Simulation summary

DFT-PBEsol run on O7 Pb2 Sn1 Zr1 (C2, No. 5) finished: volume per atom = 13.8 Å³/atom
r2SCAN+SOC run on scandium triiodide (R-3, No. 148) finished: spin splitting ΔE_VB = 0.00 meV, valence-band spin-splitting strength α_v = 0.00 eV Å, spin splitting Δ_CB = 0.00 meV, SOC-induced spin-splitting parameter α (conduction band) = 0.00 eV Å